compound & symmetry & case & theory & remark & result \\
\hline
Fe3 Rh4 Zn1 & R-3m & (0001) slab, top layer Rh, then Fe and Rh & DFT-r2SCAN & - & electron work function 4.46 eV \\
Ag3 As2 O8 & P1 & - & DFT-r2SCAN & - & average volume per atom 15.6 Å³ per atom \\
BiSbSeTe2 & R3m & - & rVV10 & - & elastic tensor component C44 25.64 GPa; polycrystalline Poisson's ratio ν (Hill average) 0.258 \\
ordered Hf0.5Zr0.5Ni2 & P-3m1 & - & DFT-HSE06 & - & density of states within about 0.4 eV of the Fermi energy 0.551 states/eV per atom \\
As1 Cs1 Li1 & C2/m & - & r2SCAN+rVV10 & - & avg. Bader charge (Cs) 0.64 e; avg. Bader charge (Li) 0.86 e; avg. Bader charge (As) -1.50 e \\
Ca1 Mo2 O8 Pa1 & I-4 & - & DFT-HSE06 & - & calculated electronic band gap 1.39 eV \\
Cr1 Mo3 & Immm & +2% (001) biaxial strain, out-of-plane dimension fixed & DFT-r2SCAN & - & softest optical mode frequency at q = 0 (negative if unstable) 127.6 cm^-1 \\
Ag1 Cr1 Cs2 I6 & Fm-3m & - & DFT-HSE06 & - & calculated Eg (direct) 1.19 eV; calculated energy gap including spin-orbit interaction 0.99 eV \\
Nb2 Ta9 & C2/m & - & DFT-r2SCAN & metallic, and in good metals electrons carry most of the heat & B/G 3.26; longitudinal sound velocity 4.28 km/s; shear sound velocity 2.00 km/s; Debye velocity 2.25 km/s; Debye temperature 255 K; theoretical minimum κL 0.67 W m⁻¹ K⁻¹ \\
Cu3Si (tricopper silicide) & Pm-3m & in the Ni3Si lattice & vdW-DF-cx & - & density of states within about 0.2 eV of the Fermi energy 0.250 states/eV per atom; mean Fermi speed 10.26 10⁵ m/s \\
Ag1 F11 Pd1 Zr2 & C2/m & (100) slab, top layer F, then F and 2 F, from the bulk band edges & DFT-r2SCAN & - & surface IP 7.33 eV \\
La2GaAlO6 & C2/m & - & DFT-r2SCAN & - & electron effective mass for density of states calculations 0.73 mₑ; 300 K effective density of conduction-band states NC 1.6e+19 per cm³; CB1–CB2 separation 0.46 eV; hole effective mass 1.7 mₑ; effective hole mass for density of states calculations 4.0 mₑ; valence band effective density of states Nv at 300 K 2e+20 per cm³ \\
Au6 Ge1 Sr1 & R-3m & - & PET-OMat-S (machine-learned potential) & - & compression modulus 81 GPa \\
HgCl2 & Pnma & +4.5% biaxial strain in the (100) plane, other dimensions held & PET-OMat-S+D3(BJ) (machine-learned potential) & - & strain-induced change in total energy 8.345 meV atom⁻¹; average in-plane normal stress (+ tensile, − compressive) 0.898 GPa \\
Pd1 Pt1 & P-6m2 & - & DFT-HSE06 & - & calculated electronic band gap 0.00 eV \\
In1 Mg1 Y1 & P-62m & holes & HSE06 + spin-orbit coupling & - & S at carrier concentration 1e+18 cm⁻³ and T = 900 K -23 uV/K; S at carrier concentration 1e+19 cm⁻³ and T = 900 K -23 uV/K; S at carrier concentration 1e+20 cm⁻³ and T = 900 K -19 uV/K; S at carrier concentration 1e+21 cm⁻³ and T = 900 K 42 uV/K \\
Au3 C3 Hf2 Ti4 & C2/c & - & DFT-r2SCAN & - & calculated electronic band gap 0.00 eV \\
ordered Mg0.5Zn0.5Pt3 & Fm-3m & - & DFT (LDA) & - & E_form -0.46 eV atom⁻¹ \\
As1 C1 N1 Ti3 & P-3m1 & - & DFT-r2SCAN & - & mean Ti Bader volume 8.6 Å3; mean C Bader volume 13.2 Å3; mean As Bader volume 20.6 Å3; mean N Bader volume 11.9 Å3 \\
K1 Mn1 S3 Y1 & Cmcm & - & r2SCAN+rVV10 & - & nearest-neighbour bond length d(Mn–S) 2.34 angstrom; nearest-neighbour bond length d(Y–S) 2.74 angstrom; nearest-neighbour bond length d(K–S) 3.21 angstrom \\
B1 Cu2 In1 Se4 & I-4 & Be_B & r2SCAN with HSE06 band edges & - & trap level Et − Ev (-1/0) 0.11 eV; trap depth Ec − Et (-1/0) 1.61 eV \\
Cu1 Mn1 O2 & C2/m & - & revTPSS & - & calculated electronic band gap 0.60 eV \\
Nb1 Sb1 Zr2 & Ama2 & - & v2-sregTM & - & calculated electronic band gap 0.00 eV \\
O4 Pd2 Rh1 & C2/m & - & DFT-r2SCAN & - & nearest-neighbour bond length d(Pd–O) 1.96 angstrom; nearest-neighbour bond length d(Rh–O) 1.98 angstrom \\
CaPtAl4 & Cmcm & (110) surface, 8.1 Å film & DFT-HSE06 & - & density of states within about 0.2 eV of the Fermi energy 0.360 states/eV per atom \\
Nb1 Rh1 Ru1 Sc1 & F-43m & - & DFT-r2SCAN & - & Re εr at 633 nm wavelength 3.1; imaginary part of the dielectric constant at a wavelength of 633 nm 19 \\
Bi3 O7 Ta1 & P-1 & electrons & r2SCAN + spin-orbit coupling & - & S at carrier concentration 1e+18 cm⁻³ and T = 300 K -692 uV/K; S at carrier concentration 1e+19 cm⁻³ and T = 300 K -494 uV/K; S at carrier concentration 1e+20 cm⁻³ and T = 300 K -297 uV/K; S at carrier concentration 1e+21 cm⁻³ and T = 300 K -106 uV/K \\
Ge1 Si2 W2 Zr1 & Amm2 & - & PET-OMAD-S (machine-learned potential) & - & compression modulus 176 GPa \\
Al3 Ga2 Hf3 Ni1 & P-62m & - & DFT-r2SCAN & - & CIELAB lightness L* 78; a* -1; color parameter b* 0.00; C* 1 \\
B3 Cs1 O9 Zn4 & P2/c & at T = 600 K & DFT-r2SCAN & - & κL,a 0.89 W m⁻¹ K⁻¹; lattice contribution to the b-axis thermal conductivity 1.3 W m⁻¹ K⁻¹; c-axis phonon thermal conductivity kph 0.89 W m⁻¹ K⁻¹ \\
Mo2 Rh3 & I4/mmm & - & PET-OMat-S (machine-learned potential) & - & softest optical mode frequency at q = 0 (negative if unstable) 33.94 cm^-1 \\
Pmmn Cu3Al(001) on R-3m Bi2Te2S(0001) & - & - & r2SCAN+rVV10 & - & shortest interatomic distance across the interface 2.62 angstrom \\